crystal & space group & functional & result \\
\hline
NpOsPN & P4/nmm & r²SCAN & product of resistivity and electron mean free path along the least favourable axis 34.7 ×10⁻¹⁶ Ω m²; degree of transport spin polarisation -13 % \\
Sc3AuN & R-3c & r²SCAN & product of resistivity and electron mean free path along the least favourable axis 20.4 ×10⁻¹⁶ Ω m² \\
Sr3Pt4Ga4 intermetallic & Immm & r²SCAN & product of resistivity and electron mean free path along the least favourable axis 19.5 ×10⁻¹⁶ Ω m² \\
AuTi3S6 (gold titanium sulfide) & R-3 & r²SCAN & product of resistivity and electron mean free path along the least favourable axis 80.3 ×10⁻¹⁶ Ω m² \\
ordered Zr0.5Ti0.5Sb0.5P0.5 & P6_3mc & r²SCAN & product of resistivity and electron mean free path along the least favourable axis 46.1 ×10⁻¹⁶ Ω m² \\
Sc2MoGe2 (scandium molybdenum germanide) & P4/mbm & r²SCAN & product of resistivity and electron mean free path along the least favourable axis 49.9 ×10⁻¹⁶ Ω m² \\
Pd2Pt5P2 & P-1 & r²SCAN & product of resistivity and electron mean free path along the least favourable axis 15.9 ×10⁻¹⁶ Ω m² \\
Sc4Au3Ge (scandium gold germanide) & R-3m & r²SCAN & product of resistivity and electron mean free path along the least favourable axis 18.8 ×10⁻¹⁶ Ω m² \\
Sr2Pt6AlP (strontium platinum aluminum phosphide) & R-3m & r²SCAN & product of resistivity and electron mean free path along the least favourable axis 94.7 ×10⁻¹⁶ Ω m² \\
Pd4Cu3 & R-3m & r²SCAN & product of resistivity and electron mean free path along the least favourable axis 13.2 ×10⁻¹⁶ Ω m² \\
Co2Sn3 intermetallic & R-3c & r²SCAN & product of resistivity and electron mean free path along the least favourable axis 32.7 ×10⁻¹⁶ Ω m²; degree of transport spin polarisation 84 % \\
Ca4Ni2RhC5 (calcium nickel rhodium carbide) & C2/m & r²SCAN & product of resistivity and electron mean free path along the least favourable axis 440 ×10⁻¹⁶ Ω m² \\
DyFeSi (dysprosium iron silicide) & P4/nmm & r²SCAN & product of resistivity and electron mean free path along the least favourable axis 27.9 ×10⁻¹⁶ Ω m² \\
CaNi2Si2 (calcium nickel silicide) & I4/mmm & r²SCAN & product of resistivity and electron mean free path along the least favourable axis 11.3 ×10⁻¹⁶ Ω m² \\
Rb2KZnF6 (rubidium potassium zinc fluoride) & I4/m & r²SCAN & product of resistivity and electron mean free path along the least favourable axis 54.2 ×10⁻¹⁶ Ω m²; degree of transport spin polarisation -100 % \\
VRh5 intermetallic & Cmmm & r²SCAN & product of resistivity and electron mean free path along the least favourable axis 11.3 ×10⁻¹⁶ Ω m² \\